Simulation summary

| Crystal | Space group | Functional | Result |
|---|---|---|---|
| CsBeVTe3 | #11 | r²SCAN+rVV10 | sizes of spin moments (with spin-orbit coupling, V) 2.08 μB; net spin moment (with spin-orbit coupling) 2.01 μB per formula unit |
| CmAsO3 | P21/m | r²SCAN | sizes of spin moments (with spin-orbit coupling, Cm) 6.37 μB |
| Zn3Cr4PaO12 | Im-3 | r²SCAN+U | sizes of spin moments (with spin-orbit coupling, Cr) 2.20 μB |
| CeYSbI2 | #156 | r²SCAN+rVV10 | sizes of spin moments (with spin-orbit coupling, Ce) 1.07 μB |
| BiNiCrO5 | #2 | r²SCAN+U | sizes of spin moments (with spin-orbit coupling, Ni) 1.68 μB; sizes of spin moments (with spin-orbit coupling, Cr) 0.74 μB; net spin moment (with spin-orbit coupling) 1.00 μB per formula unit |
| K3LiNp2O6 | #12 | r²SCAN | sizes of spin moments (with spin-orbit coupling, Np) 2.47 μB |
| LaRhPtAs2 | #129 | r²SCAN | sizes of spin moments (with spin-orbit coupling, Rh) 0.41 μB |
| K3Ce2PaS6 | #12 | r²SCAN+rVV10 | sizes of spin moments (with spin-orbit coupling, Ce) 1.10 μB; sizes of spin moments (with spin-orbit coupling, Pa) 0.99 μB; net spin moment (with spin-orbit coupling) 3.87 μB per formula unit |
| Ni2Pt | #12 | r²SCAN | sizes of spin moments (with spin-orbit coupling, Ni) 0.89 μB; sizes of spin moments (with spin-orbit coupling, Pt) 0.31 μB; net spin moment (with spin-orbit coupling) 1.94 μB per formula unit |
| Co3Ir7 | #12 | r²SCAN | sizes of spin moments (with spin-orbit coupling, Co) 1.92 μB |
| CoRhPt2 | #123 | r²SCAN | sizes of spin moments (with spin-orbit coupling, Co) 2.23 μB; sizes of spin moments (with spin-orbit coupling, Rh) 0.52 μB; sizes of spin moments (with spin-orbit coupling, Pt) 0.26 μB; net spin moment (with spin-orbit coupling) 3.11 μB per formula unit |
| Ti5TaO12 | #12 | r²SCAN | sizes of spin moments (with spin-orbit coupling, Ti) 0.15 μB; net spin moment (with spin-orbit coupling) 0.98 μB per formula unit |
| TaFe5 | F-43m | r²SCAN | sizes of spin moments (with spin-orbit coupling, Ta) 0.66 μB; net spin moment (with spin-orbit coupling) 11.64 μB per formula unit |
| KHg2UCl6 | #225 | r²SCAN+U | sizes of spin moments (with spin-orbit coupling, U) 1.02 μB; net spin moment (with spin-orbit coupling) 0.93 μB per formula unit |
| Y5Mn2Bi | #140 | r²SCAN | sizes of spin moments (with spin-orbit coupling, Mn) 3.84 μB |
| Rb3KNp2Te6 | #12 | r²SCAN+rVV10 | sizes of spin moments (with spin-orbit coupling, Np) 3.08 μB |
| UHSe | P-6m2 | r²SCAN | sizes of spin moments (with spin-orbit coupling, U) 2.12 μB; net spin moment (with spin-orbit coupling) 2.86 μB per formula unit |
| RbCuMnTe2 | #119 | r²SCAN+rVV10 | sizes of spin moments (with spin-orbit coupling, Mn) 4.16 μB |
| UMnAsN | #129 | r²SCAN | sizes of spin moments (with spin-orbit coupling, U) 1.41 μB; sizes of spin moments (with spin-orbit coupling, Mn) 3.72 μB |
| Sc3HfAg2 | #123 | r²SCAN | sizes of spin moments (with spin-orbit coupling, Hf) 0.15 μB |
| GdHTe | #187 | r²SCAN | sizes of spin moments (with spin-orbit coupling, Gd) 6.88 μB |
| V2CoPtH | #123 | r²SCAN | sizes of spin moments (with spin-orbit coupling, V) 0.55 μB; sizes of spin moments (with spin-orbit coupling, Co) 1.19 μB |
| Li4Y3PaTe8 | #166 | r²SCAN+rVV10 | sizes of spin moments (with spin-orbit coupling, Pa) 1.18 μB |
| Cm5Nb2O12 | #12 | r²SCAN | sizes of spin moments (with spin-orbit coupling, Cm) 6.22 μB; sizes of spin moments (with spin-orbit coupling, Nb) 0.19 μB |